According to r2SCAN+rVV10, SrS2 (Immm) has a unit cell volume of 157.7 Å³, a number of atoms in the cell of 6 and a volume per atom of 26.29 Å³.

At the r2SCAN+U level, ZnMnSn2O6 (R3) shows a unit cell volume (hexagonal axes) of 352.5 Å³ and a number of formula units Z of 3.

According to DFT-LDA, orthorhombic H$_5$NI$_2$ (Imm2, #44) has a unit cell volume of 282.1 Å³ and a number of formula units Z of 2.

According to r2SCAN+D4, triclinic (C$_4$H$_4$N$_2$)(C$_2$Cl$_2$) (P-1, #2) has a unit cell volume (14 atoms) of 185.5 Å³ and a volume per atom of 13.25 Å³.

At the MACE-MPA-0+D3(BJ) (machine-learned potential) level, rhombohedral Bi$_2$SSe$_2$ (R3m, #160) shows a unit cell volume (hexagonal axes) of 410.1 Å³, a number of atoms in the cell of 15 and a volume per atom of 27.34 Å³.

According to r2SCAN meta-GGA, cubic Zr$_6$PtBi (Pm-3, #200) has a unit cell volume (Z = 1) of 171.7 Å³.

At the r2SCAN meta-GGA level, monoclinic CeNp$_5$P$_6$ (C2/m, #12) shows a unit cell volume (24 atoms) of 584.2 Å³.

At the HSE06+D3 level, HgI2 (Cmc21) shows a unit cell volume (12 atoms) of 448.7 Å³.

At the r2SCAN meta-GGA level, tetragonal Y$_5$Sb$_4$S (I4/m, #87) shows a unit cell volume (20 atoms) of 564.0 Å³.

At the rev-vdW-DF2 level, monoclinic Ge$_8$SSe$_4$Te$_3$ (Pm, #6) shows a unit cell volume (16 atoms) of 400.6 Å³.

At the GGA-PBE level, tetragonal Dy$_4$VGe$_3$ (I4/mcm, #140) shows a unit cell volume (Z = 4) of 696.3 Å³.

According to PBE+D3, monoclinic Ga$_2$AlAs$_2$Sb (Cm, #8) has a unit cell volume (12 atoms) of 304.3 Å³.

At the PET-OMAD-S (machine-learned potential) level, In2GaAlO6 (P-6m2) shows a unit cell volume of 112.6 Å³ and a number of formula units Z of 1.

At the r2SCAN meta-GGA level, rhombohedral MgCrF$_6$ (R-3, #148) shows a unit cell volume (hexagonal axes) of 288.5 Å³, a number of formula units Z of 3 and a volume per atom of 12.02 Å³.

According to r2SCAN meta-GGA, tetragonal TiNbRu$_2$ (P4/mmm, #123) has a unit cell volume of 60.16 Å³ and a number of formula units Z of 1.

According to DFT-LDA, trigonal Cd$_8$SSe$_7$ (P3m1, #156) has a unit cell volume of 434.4 Å³ and a number of formula units Z of 1.

At the DFT-LDA level, monoclinic CuCd(SeO$_3$)$_2$ (P2$_1$/c, #14) shows a unit cell volume of 531.2 Å³ and a number of formula units Z of 4.

At the GGA-PBE level, rhombohedral LiAg (R-3m, #166) shows a unit cell volume (hexagonal axes) of 96.25 Å³ and a number of formula units Z of 3.

According to r2SCAN meta-GGA, monoclinic La$_2$SnSe$_4$ (C2/m, #12) has a unit cell volume of 459.4 Å³ and a number of atoms in the cell of 14.

According to r2SCAN meta-GGA, IrRhIn4 (P4/mmm) has a unit cell volume of 127.7 Å³, a number of formula units Z of 1 and a volume per atom of 21.28 Å³.

At the DFT-LDA level, trigonal RbNaTeBr$_6$ (P312, #149) (remark: doubtful: it relaxed to a cell whose proportions differ from the given one's by over 8%) shows a unit cell volume of 313.0 Å³, a number of atoms in the cell of 9 and a volume per atom of 34.77 Å³.

According to r2SCAN meta-GGA, Mn3Al2B2 (Cmmm) has a unit cell volume (14 atoms) of 152.9 Å³.

According to vdW-DF-cx, r-BS (R-3m, #166) has a unit cell volume (hexagonal axes, Z = 6) of 163.1 Å³.

At the GGA-PBE level, cubic Li$_3$Zn (Fm-3m, #225) shows a unit cell volume (Z = 4) of 263.0 Å³ and a volume per atom of 16.44 Å³.

At the SCAN level, antifluorite Mg$_2$Pb shows a unit cell volume (Z = 4) of 321.7 Å³.

At the HSE06 hybrid DFT level, Pb5C4Ge (I-4) shows a unit cell volume of 408.3 Å³ and a number of atoms in the cell of 20.

According to GGA-PBEsol, rhombohedral Sc$_2$Ni$_2$SnTe (R3m, #160) has a unit cell volume (hexagonal axes, Z = 3) of 332.7 Å³ and a volume per atom of 18.48 Å³.

At the r2SCAN meta-GGA level, rhombohedral Rh$_2$PtSn (R-3m, #166) shows a unit cell volume (hexagonal axes, 72 atoms) of 1117 Å³.

According to r2SCAN+rVV10, orthorhombic Cs$_2$PdBr$_3$F (Amm2, #38) has a unit cell volume of 478.0 Å³, a number of formula units Z of 2 and a volume per atom of 34.14 Å³.

At the HSE06 hybrid DFT level, orthorhombic MoPAs (Cmc2$_1$, #36) shows a unit cell volume (Z = 4) of 185.5 Å³.

According to GGA-PBEsol, monoclinic Ag$_2$CdGeSeSTe$_2$ (Cm, #8) has a unit cell volume (Z = 2) of 437.8 Å³.

At the GGA-PBEsol level, rhombohedral Hf$_{12}$TiN$_7$ (R-3, #148) shows a unit cell volume (hexagonal axes) of 871.8 Å³, a number of formula units Z of 3 and a volume per atom of 14.53 Å³.